DFT results

## MnBi2Te4 in P-1, neutral Bi-on-Te antisite (site 3 of 4), 28-atom cell
r²SCAN results
remark: not the ground state
net spin moment of the cell: 19 μB
largest spin moment on one atom: 4.544 μB

## Ba$_2$LaNbO$_6$ in #148
r²SCAN results
quadrupole coupling size (La): 36.2 MHz
highest NQR line (La): 7.76 MHz
field gradient Vzz (Nb): 0.63 ×10²¹ V/m²
field gradient's asymmetry (Nb): 0.00
quadrupole coupling size (Nb): 4.86 MHz
highest NQR line (Nb): 0.809 MHz